Calculated properties

Calculations on the (0001) surface of C14 Ni3W2Si (slab: large) with DFT (r2SCAN) yield a r²SCAN ΔE_ads(H) of -0.72 eV, a r²SCAN ΔE_ads(N) of -1.09 eV and a r2SCAN-calculated ΔΔE_ads(H − N) of 0.37 eV.